DFT results

When TiMoGe4 (space group C2/m) is calculated with r2SCAN, the energy above the convex hull is 112 meV/atom, the atomization energy per atom is 4.49 eV/atom, the total density of states (TDOS) at EF is 0.33 per eV per atom, the bare electronic specific heat coefficient γ is 4.62 mJ/(mol K²) and the ρ is 7.77 g/cm3.
We ran r2SCAN, quasi-harmonic to first order, at constant pressure, with the electrons' part, if any on GdGaSn2 intermetallic (space group P4/mmm, #123) and found that its r2SCAN isobaric heat capacity at room temperature is 102.0 J/(mol K).
We ran r2SCAN on In2Ga4O9 (space group P-3c1) and found that its heat capacity Cv at 50 K is 33 J/(mol K), its heat capacity Cv at 100 K is 106 J/(mol K), its heat capacity Cv at 200 K is 222 J/(mol K), its heat capacity Cv at 298 K is 285 J/(mol K), its heat capacity Cv at 600 K is 346 J/(mol K) and its heat capacity Cv at 1000 K is 364 J/(mol K).
When Ag2FO4S (space group C2, #5) is calculated with r2SCAN+rVV10, the energy above the convex hull is 32 meV/atom, the atomization energy per atom is 3.77 eV/atom, the total density of states (TDOS) at EF is 0.63 per eV per atom, the bare electronic specific heat coefficient γ is 11.84 mJ/(mol K²) and the ρ is 5.50 g/cm3.